First-principles data

Compound, Symmetry, Case, Theory, Remark, Result
Bi2CuSbO6, "P2_1/c, No. 14", "tin-for-bismuth substitution, in the growth that favours it most", r2SCAN with HSE06 band edges, -, formation energy with Fermi level at valence band top (charge 0) 2.10 eV; formation energy with Fermi level at valence band top (charge -1) 3.28 eV
Y6Te2S, C2/m, -, r2SCAN+rVV10, "metallic, and in good metals electrons carry most of the heat", bulk over shear modulus 1.79; longitudinal sound speed 4.49 km/s; transverse sound speed 2.54 km/s; mean sound speed 2.83 km/s; Debye temperature 280 K; minimum lattice thermal conductivity 0.59 W/(m K)
Zr4Co3Ir, "Pmmm, No. 47", -, r2SCAN meta-GGA, -, mean Bader basin volume (Zr) 14.0 Å³; mean Bader basin volume (Co) 18.3 Å³; mean Bader basin volume (Ir) 24.5 Å³
Ba5YC6, "C2/m, No. 12", -, r2SCAN meta-GGA, -, volume 23.7 Å³ per atom